First-principles data

Sr2Cu3AgGa4 (space group P-4m2) by r²SCAN → interband ε2 (0.5 eV) 72, interband ε2 (0.75 eV) 40, interband ε2 (1 eV) 32, interband ε2 (1.25 eV) 24, interband ε2 (1.5 eV) 23, interband ε2 (2 eV) 11
Sr3Au4 (space group Immm) by r²SCAN → interband ε2 (3 eV) 5.6, interband ε2 (5 eV) 4.5
AgAuSe4 (space group P21/m) by r2SCAN+rVV10 → interband ε2 (0.5 eV) 0.00, interband ε2 (0.75 eV) 0.24, interband ε2 (1 eV) 2.3, interband ε2 (1.25 eV) 8.6, interband ε2 (1.5 eV) 15, interband ε2 (2 eV) 14
Sr-Mg-Au-Ga compound SrMg2AuGa (space group I4mm) by r²SCAN → interband ε2 (0.5 eV) 43, interband ε2 (0.75 eV) 22, interband ε2 (1 eV) 20, interband ε2 (1.25 eV) 20, interband ε2 (1.5 eV) 16, interband ε2 (2 eV) 15
CaMgZn (space group P4/nmm) by r²SCAN → interband ε2 (0.5 eV) 69, interband ε2 (0.75 eV) 35, interband ε2 (1 eV) 21, interband ε2 (1.25 eV) 22, interband ε2 (1.5 eV) 23, interband ε2 (2 eV) 9.1
BaPt2Zn2 (space group I4/mmm) by r²SCAN → interband ε2 (0.5 eV) 50, interband ε2 (0.75 eV) 29, interband ε2 (1 eV) 21, interband ε2 (1.25 eV) 20, interband ε2 (1.5 eV) 19, interband ε2 (2 eV) 13
Fe-Ni compound Fe5Ni4 (space group I4/mmm) by r²SCAN → interband ε2 (0.5 eV) 33, interband ε2 (0.75 eV) 30, interband ε2 (1 eV) 27, interband ε2 (1.25 eV) 26, interband ε2 (1.5 eV) 29, interband ε2 (2 eV) 26
Ca-Rh-Bi compound Ca3Rh2Bi3 (space group Cmcm) by r2SCAN+rVV10 → interband ε2 (0.5 eV) 36, interband ε2 (0.75 eV) 25, interband ε2 (1 eV) 16, interband ε2 (1.25 eV) 13, interband ε2 (1.5 eV) 15, interband ε2 (2 eV) 14
Ba2TiSeS3 (space group Immm) by r2SCAN+rVV10 → interband ε2 (0.5 eV) 3.4, interband ε2 (0.75 eV) 2.1, interband ε2 (1 eV) 1.4, interband ε2 (1.25 eV) 2.4, interband ε2 (1.5 eV) 5.2, interband ε2 (2 eV) 14
Y-Pd-Zn compound YPdZn4 (space group Cmcm) by r²SCAN → interband ε2 (3 eV) 8.7, interband ε2 (5 eV) 5.5
Mo2GaC MAX phase (space group P63/mmc) by r²SCAN → interband ε2 (0.5 eV) 41, interband ε2 (0.75 eV) 24, interband ε2 (1 eV) 27, interband ε2 (1.25 eV) 40, interband ε2 (1.5 eV) 30, interband ε2 (2 eV) 12
LaMg9Pd3 (space group C2/m) by r²SCAN → interband ε2 (0.5 eV) 147, interband ε2 (0.75 eV) 75, interband ε2 (1 eV) 44, interband ε2 (1.25 eV) 26, interband ε2 (1.5 eV) 17, interband ε2 (2 eV) 13